DFT results

Formula, Space group, Method, Remark, Formation energy referenced to the P3m1 phases of RbGaBiH and RbAlBiH [meV atom⁻¹]
Rb3AlGa2Bi3H3, R3, r2SCAN+D3(BJ), doubtful: it includes the strain energy of another functional's geometry, 1.895